Calculations on BiLa2Pt4Sn3 (P-4m2, tetragonal) with r2SCAN meta-GGA yield an unscreened free-carrier plasma energy ħω_p of 4.26 eV, a minimum Drude plasma frequency over polarization directions of 3.23 eV, a lowest plasmon excitation energy of 11.98 eV, a plasmonic quality factor −ε1/ε2 at 633 nm of 0.27, a solar absorptivity of the opaque material of 42 % and a VLT (10 nm film) of 35 %.

Calculations on AuCaMnSi2 (I-4m2, tetragonal) with r2SCAN meta-GGA (remark: without LO-TO splitting) yield a maximum zone-center phonon frequency (no LO-TO splitting) of 419 1/cm.

Calculations on Al_Ti in tetragonal O3SrTi (I4/mcm, tetragonal) with HSE06 hybrid DFT (remark: sensitive to the host's soft mode; the perfect host can distort, which the reference lacks; shallow levels aren't counted) yield a highest stable charge state q_max of 1 e and a lowest stable q of -1 e.

With r²SCAN+rVV10 shifted to the HSE06 gap, we obtain for C22H32Cl2Cu2N6O10 (P-1, triclinic) a RI (long-wavelength limit) of 1.76, a high-frequency relative permittivity of 3.08, a real refractive index (589 nm) of 1.80, a long-wavelength Δn of 0.288, a birefringence (λ = 589 nm) of 0.329 and an Abbe value of 22.